Simulation summary

Ca2Nb2O7 in Pna21 by a learned potential, harmonic, at constant volume, without any electrons' part, on a structure that the potential relaxed and DFT didn't → harmonic heat capacity at 298 K by a learned potential 212 J/(mol K); vs lab value: Ca2Nb2O7 (phase not stated): heat capacity 218.1 J/(mol K) (298.15 K)
NbNi₃P₃ in Pbam by PET-MAD, harmonic, at constant volume, on a structure that the potential relaxed and DFT didn't → harmonic heat capacity at 298 K by a learned potential 154.0 J/(mol K)
Pt₄Ge₅ in Pmn2₁ by PET-MAD, harmonic, at constant volume, on a structure that the potential relaxed and DFT didn't → harmonic heat capacity at 298 K by a learned potential 215.1 J/(mol K)
LaTiAs₂ in Pbcm by PET-OMat, harmonic, at constant volume, on a structure that the potential relaxed and DFT didn't → harmonic heat capacity at 298 K by a learned potential 94.8 J/(mol K)
PtHfIrO₆ in Pmn2₁ by PET-OMat, harmonic, at constant volume, on a structure that the potential relaxed and DFT didn't → harmonic heat capacity at 298 K by a learned potential 166.5 J/(mol K)
AlSnAsO₄ in Pmc2₁ by PET-MAD, harmonic, at constant volume, on a structure that the potential relaxed and DFT didn't → harmonic heat capacity at 298 K by a learned potential 131.6 J/(mol K)
Ti₅Sn₃ in P6₃/mcm by a learned potential, harmonic, at constant volume, without any electrons' part, on a structure that the potential relaxed and DFT didn't → harmonic heat capacity at 298 K by a learned potential 185.6 J/(mol K)
Ba2Zn6Ge3 in P-62m by a learned potential, harmonic, at constant volume, without any electrons' part, on a structure that the potential relaxed and DFT didn't → harmonic heat capacity at 298 K by a learned potential 265 J/(mol K)
Ba₂BiNbO₆ in Cmc2₁ by a learned potential, harmonic, at constant volume, without any electrons' part, on a structure that the potential relaxed and DFT didn't → harmonic heat capacity at 298 K by a learned potential 206 J/(mol K)
Ga₂Te in C2/m by PET-MAD, harmonic, at constant volume, on a structure that the potential relaxed and DFT didn't → harmonic heat capacity at 298 K by a learned potential 71.7 J/(mol K)
LiBe₂GaTe₄ in I-42m by a learned potential, harmonic, at constant volume, on a structure that the potential relaxed and DFT didn't → harmonic heat capacity at 298 K by a learned potential 174.4 J/(mol K)
YMoSbO₇ in P2/c by PET-MAD, harmonic, at constant volume, on a structure that the potential relaxed and DFT didn't → harmonic heat capacity at 298 K by a learned potential 186 J/(mol K)